First-principles data

When Al1 Ga1 Gd6 Pd1 (space group Immm) is calculated with r2SCAN, the mass density is 7.77 g cm⁻³, the atomisation energy per atom is 4.24 eV/atom and the DOS(E_F) is 0.784 per eV per atom.

We ran r2SCAN on ordered Ba₀.₅Sr₀.₅O (space group Fd3̄m) and found that its mass density is 5.56 g cm⁻³, its energy relative to the most stable decomposition products is 23 meV atom⁻¹ and its atomisation energy per atom is 5.21 eV/atom.

We ran r2SCAN+D4 on scandium oxybromide (ScOBr) (space group Pmmn) and found that its mass density is 3.83 g cm⁻³ and its energy relative to the most stable decomposition products is -32 meV atom⁻¹.

We ran r2SCAN on Cs1 F4 Tl1 (space group I4₁/a) and found that its mass density is 5.67 g cm⁻³, its energy relative to the most stable decomposition products is 109 meV atom⁻¹ and its atomisation energy per atom is 3.35 eV/atom. As measured, Cs1 F4 Tl1 (Pca21) has a density of 5.86 g/cm³ (X-ray).

When double perovskite Sr₂ScTaO₆ (space group P2₁/c) is calculated with PBEsol, the mass density is 6.39 g cm⁻³.

When Co1 Fe1 La2 O8 Sr2 (space group Pm) is calculated with r2SCAN+U, the mass density is 6.18 g cm⁻³.

We ran r2SCAN on Se5 Y4 (space group I4/m) and found that its mass density is 5.30 g cm⁻³, its energy relative to the most stable decomposition products is 9 meV atom⁻¹, its atomisation energy per atom is 5.38 eV/atom and its DOS(E_F) is 0.34 per eV per atom.

We ran r2SCAN+rVV10 on Ru1 Tc4 (space group P3̄m1) and found that its mass density is 11.69 g cm⁻³, its energy relative to the most stable decomposition products is 88 meV atom⁻¹, its atomisation energy per atom is 6.59 eV/atom and its DOS(E_F) is 1.05 per eV per atom.

When Mg1 Os1 Si1 (space group I4mm) is calculated with r2SCAN, the mass density is 9.24 g cm⁻³, the energy relative to the most stable decomposition products is 57 meV atom⁻¹ and the atomisation energy per atom is 5.13 eV/atom.

We ran r2SCAN on Hf2 Li10 Mo1 N8 (space group P2₁) and found that its mass density is 5.08 g cm⁻³, its energy relative to the most stable decomposition products is 52 meV atom⁻¹ and its atomisation energy per atom is 4.50 eV/atom.

We ran r2SCAN on Ca1 F3 Mo1 (space group Pm3̄m) and found that its mass density is 3.80 g cm⁻³ and its atomisation energy per atom is 4.33 eV/atom.

When Ag6 Cl1 F2 (space group P3̄m1) is calculated with r2SCAN+rVV10, the mass density is 8.33 g cm⁻³, the energy relative to the most stable decomposition products is 76 meV atom⁻¹, the atomisation energy per atom is 3.10 eV/atom and the DOS(E_F) is 0.12 per eV per atom.